When Sr2ScNbO6 (Fm-3m) is calculated with r²SCAN, the cell volume V (40 atoms) is 530.2 Å³.
When Na7O3(OH) (P4/nmm) is calculated with r2SCAN+rVV10, the cell volume V is 321.8 Å³ and the number of atoms in the cell is 24.
We ran PET-OMat-S (machine-learned potential) on In2Ga3AlSb6 (Cm) and found that its cell volume V (24 atoms) is 773.0 Å³.
We ran LDA on Sc4AlN5 (R-3m) and found that its cell volume V (hexagonal axes, 30 atoms) is 311.0 Å³.
We ran r2SCAN+rVV10 on SrAl2As2 (P63/mmc) and found that its cell volume V (Z = 2) is 245.4 Å³.
We ran PBE on RbIO3 (rubidium iodate) (R3m) and found that its cell volume V (hexagonal axes, 15 atoms) is 300.5 Å³.
We ran r2SCAN+rVV10 on Ba5Cd2Sb4O2 (C2/m) and found that its cell volume V (26 atoms) is 766.5 Å³.
When WRuO4 (P-421m) is calculated with r²SCAN, the cell volume V is 129.9 Å³ and the number of atoms in the cell is 12.
When Pb2Nb2O7 (Fd-3m) is calculated with PET-OMAD-S (machine-learned potential), the cell volume V is 1224 Å³ and the number of formula units Z is 8.
We ran PBEsol on ordered Zn0.2Cd0.8S0.8Se0.2 (P1) and found that its cell volume V (10 atoms) is 242.0 Å³ and its volume per atom is 24.20 Å³.
We ran PBEsol on HfRu5N6 (P-6m2) and found that its cell volume V (Z = 1) is 159.1 Å³ and its volume per atom is 13.26 Å³.
We ran r2SCAN+rVV10 on NdScCl3 (C2/m) and found that its cell volume V is 511.2 Å³ and its number of formula units Z is 4.